LAK run on orthorhombic SnGe in #51 finished: unit cell volume = 123.3 Å³, number of formula units Z = 2
DFT (r2SCAN) run on rhombohedral KIn(SeO4)2 in #148 finished: unit cell volume (hexagonal axes) = 540.7 Å³, number of atoms in the cell = 36
DFT (r2SCAN) run on RuSi2 in Cmce finished: unit cell volume = 668.6 Å³, number of formula units Z = 16
DFT (r2SCAN) run on Sr5Cr2N6 in C2/c finished: unit cell volume = 885.6 Å³, number of formula units Z = 4, volume per atom = 17.03 Å³
DFT (r2SCAN) run on cubic RuMnCoSi in #216 finished: unit cell volume (Z = 4) = 190.8 Å³
SOGGA run on rhombohedral Al4N3As in #166 finished: unit cell volume (hexagonal axes) = 256.0 Å³, number of atoms in the cell = 24, volume per atom = 10.67 Å³
DFT (r2SCAN) run on rhombohedral LiAl3 in #166 finished: unit cell volume (hexagonal axes) = 194.9 Å³, number of formula units Z = 3, volume per atom = 16.24 Å³
GFN1-xTB (tight binding) run on trigonal ScInGaAl3P6 in #143 finished: volume of the conventional unit cell (Z = 1) = 262.7 Å³
r2SCAN+rVV10 run on rhombohedral K3CeDy3Se8 in #166 finished: unit cell volume (hexagonal axes) = 1365 Å³, number of atoms in the cell = 45
DFT (PBE) run on cubic ScTi3N4 in #221 finished: volume of the unit cell (Z = 1) = 80.11 Å³
r2SCAN+U+rVV10 run on FeRu2(CO)6Cl6·2H2O in P21/c finished: volume of the unit cell (54 atoms) = 902.3 Å³
hybrid DFT (HSE06) run on triclinic Li3Sc(BO3)2 in #1 finished: cell volume (12 atoms) = 112.9 Å³